compound & space group & experiment & functional & remark & result \\
\hline
Cu4Te5O12Cl4 & P4/n & - & r2SCAN & - & energy above the convex hull 0.0 meV per atom; E_coh 3.61 eV atom⁻¹; theoretical density 4.91 g cm⁻³; energy of formation including the spin-orbit interaction -0.954 eV atom⁻¹ \\
KSrScSi2O7 & P21/c & - & r2SCAN & - & energy above the convex hull 0.0 meV per atom; E_coh 6.22 eV atom⁻¹; theoretical density 3.59 g cm⁻³ \\
SrCa7Mn5Ti3O22 & P1 & - & r²SCAN+U & - & energy above the convex hull 94 meV per atom; theoretical density 4.22 g cm⁻³ \\
Tl2Lu3Cu5S8 & Cm & - & r2SCAN & - & energy above the convex hull 0.0 meV per atom; E_coh 4.53 eV atom⁻¹; theoretical density 7.09 g cm⁻³; energy of formation including the spin-orbit interaction -1.163 eV atom⁻¹ \\
Sr3WN4 & Pmn2_1 & - & r2SCAN & - & energy above the convex hull 49 meV per atom; E_coh 5.20 eV atom⁻¹; theoretical density 5.38 g cm⁻³; energy of formation including the spin-orbit interaction -1.128 eV atom⁻¹ \\
Na4Ce3PaTe8 & R-3m & - & r²SCAN+rVV10 & - & energy above the convex hull 14 meV per atom; E_coh 4.21 eV atom⁻¹; theoretical density 5.50 g cm⁻³; energy of formation including the spin-orbit interaction -1.423 eV atom⁻¹ \\
BaMnPtO6 & P312 & - & r2SCAN & - & energy above the convex hull 79 meV per atom; E_coh 4.71 eV atom⁻¹; theoretical density 6.19 g cm⁻³; energy of formation including the spin-orbit interaction -1.615 eV atom⁻¹ \\
Rb3KRh2O6 & C2/m & - & r2SCAN & - & energy above the convex hull 88 meV per atom; E_coh 3.76 eV atom⁻¹; theoretical density 3.77 g cm⁻³ \\
C11H14Cl3NO6 & P2_1 & - & r²SCAN+rVV10 & - & energy above the convex hull 318 meV per atom; E_coh 4.48 eV atom⁻¹; theoretical density 1.70 g cm⁻³ \\
C30H28N2O4S4 & P-1 & - & r²SCAN+rVV10 & - & energy above the convex hull 177 meV per atom; E_coh 4.99 eV atom⁻¹; theoretical density 1.52 g cm⁻³ \\
Ca2CrF8 & P-1 & - & r²SCAN+U & - & energy above the convex hull 0.0 meV per atom; theoretical density 3.31 g cm⁻³ \\
CsCuAlF6 & Pnma & - & r2SCAN & - & energy above the convex hull 0.0 meV per atom; E_coh 4.57 eV atom⁻¹; theoretical density 4.41 g cm⁻³ \\
SrFe(AsO4)2 & C2/m & - & r²SCAN+U & - & energy above the convex hull 92 meV per atom; theoretical density 4.38 g cm⁻³ \\
Ce4ZrO10 & R-3m & - & r2SCAN & - & energy above the convex hull 29 meV per atom; E_coh 7.03 eV atom⁻¹; theoretical density 6.96 g cm⁻³ \\
TbO(OH) & P21/m & density 6980 kg/m³ (monoclinic) & r2SCAN & 4f levels left out & energy above the convex hull 0.0 meV per atom; theoretical density 7.11 g cm⁻³ \\
CuS2O5 & C2/c & - & r²SCAN+rVV10 & - & energy above the convex hull 101 meV per atom; E_coh 4.12 eV atom⁻¹; theoretical density 3.20 g cm⁻³ \\
Ag3NbS4 & P-43m & - & r²SCAN+rVV10 & - & energy above the convex hull 41 meV per atom; E_coh 4.08 eV atom⁻¹; theoretical density 4.21 g cm⁻³ \\
C8H10O2 & P2_1/c & - & r²SCAN+rVV10 & - & energy above the convex hull 163 meV per atom; E_coh 4.79 eV atom⁻¹; theoretical density 1.41 g cm⁻³ \\
TiVSe3 & R-3 & - & r2SCAN & - & energy above the convex hull 44 meV per atom; E_coh 4.56 eV atom⁻¹; theoretical density 5.40 g cm⁻³ \\
K2Ni3F8 & C2/m & - & r²SCAN+U & - & energy above the convex hull 59 meV per atom; theoretical density 3.50 g cm⁻³ \\
Na2ZnRh2O6 & C2/m & - & r2SCAN & - & energy above the convex hull 39 meV per atom; E_coh 4.16 eV atom⁻¹; theoretical density 5.29 g cm⁻³ \\
HfSnO3 & R-3 & - & r²SCAN+rVV10 & - & energy above the convex hull 149 meV per atom; E_coh 6.50 eV atom⁻¹; theoretical density 6.74 g cm⁻³; energy of formation including the spin-orbit interaction -2.748 eV atom⁻¹ \\
Tutton salt Rb2Zn(SO4)2·6H2O & - & density 2.5905 g/cm³ (293 K) & r2SCAN & - & energy above the convex hull 0.0 meV per atom; E_coh 3.86 eV atom⁻¹; theoretical density 2.62 g cm⁻³ \\
AsOF & P2_1/c & - & r²SCAN+rVV10 & - & energy above the convex hull 0.0 meV per atom; E_coh 4.02 eV atom⁻¹; theoretical density 3.85 g cm⁻³ \\
C3H18ClLaNO13P3 & Cc & - & r²SCAN+rVV10 & - & energy above the convex hull 104 meV per atom; E_coh 4.37 eV atom⁻¹; theoretical density 2.38 g cm⁻³ \\
CaMgHgF6 & P4_2nm & - & r2SCAN & - & energy above the convex hull 61 meV per atom; E_coh 4.23 eV atom⁻¹; theoretical density 4.89 g cm⁻³; energy of formation including the spin-orbit interaction -3.163 eV atom⁻¹ \\
BiInO4 & P2/c & - & r2SCAN & - & energy above the convex hull 28 meV per atom; E_coh 3.97 eV atom⁻¹; theoretical density 8.22 g cm⁻³; energy of formation including the spin-orbit interaction -1.220 eV atom⁻¹ \\
BaIn2F8 & C2/m & - & r2SCAN & - & energy above the convex hull 0.0 meV per atom; E_coh 4.48 eV atom⁻¹; theoretical density 6.07 g cm⁻³ \\
Ba4Bi2As & C2/m & - & r²SCAN+rVV10 & - & energy above the convex hull 74 meV per atom; E_coh 3.61 eV atom⁻¹; theoretical density 6.08 g cm⁻³ \\
LuCuO2 & P6_3/mmc & - & r2SCAN & - & energy above the convex hull 31 meV per atom; E_coh 6.05 eV atom⁻¹; theoretical density 7.76 g cm⁻³ \\
KNaHfS3 & C2/m & - & r2SCAN & - & energy above the convex hull 10 meV per atom; E_coh 4.58 eV atom⁻¹; theoretical density 4.06 g cm⁻³; energy of formation including the spin-orbit interaction -1.724 eV atom⁻¹ \\
Ba3Tm2O5F2 & I4/mmm & - & r2SCAN & 4f levels left out & energy above the convex hull 2 meV per atom; theoretical density 6.87 g cm⁻³ \\